DFT results

Formula	Symmetry	Functional	DOS(EF) [per eV per atom]
LaZn5	P6/mmm, #191	DFT-r2SCAN	0.34
LaZrPd2	P4/mmm, #123	DFT-r2SCAN	0.84
MgZr6In	P4/mmm, #123	DFT-r2SCAN	0.92
ScMnB4	P6/mmm	DFT-r2SCAN	0.27
MnCo5Zn2	I4/mmm, #139	DFT-r2SCAN	0.44
TiNb14Ir	Cmmm	DFT-r2SCAN	1.16
LuPt2Cu3	R3m, #160	DFT-r2SCAN	0.30
Ba4Se2IBr	P2/m, #10	r2SCAN+rVV10	0.46
Sr3Ir4Zn2	C2/m, #12	DFT-r2SCAN	0.65
Zr2IrGa2	P4/mbm	DFT-r2SCAN	0.54
Ga5AlSn	P4/mmm, #123	DFT-r2SCAN	0.38
Sr2Mg12Pd7	P-6, #174	DFT-r2SCAN	0.32
Ti3Mo3B4	Amm2, #38	DFT-r2SCAN	0.35
YPt2In2	P4/nmm, #129	DFT-r2SCAN	0.44
ordered Ta2Ge0.5Si0.5	P4/mcc, #124	DFT-r2SCAN	0.55
BaMg2Ge	P4/nmm	DFT-r2SCAN	0.21